Q: What does DFT-r2SCAN give for 4H-Ag (P63/mmc) (-1% uniaxial strain along [11-20])?
A: The mean transverse normal strain is 0.387 %.

Q: What does DFT-r2SCAN give for tetragonal Y4ScMg5 (No. 123)?
A: The density of states at the Fermi level is 0.94 per eV per atom.

Q: What does DFT-r2SCAN give for hexagonal LaPtAu (No. 189)?
A: The crystallographic density Dx is 12.98 g/cm3, the E_hull (compound itself excluded from the hull) is -3 meV/atom, the energy of cohesion is 5.38 eV per atom and the total density of states (TDOS) at EF is 0.42 per eV per atom.

Q: What does DFT-r2SCAN give for monoclinic Mg2AgAuGa (No. 11)?
A: The L* is 84, the a* is 3, the CIELAB b* is -1 and the C* (CIELAB color) is 3.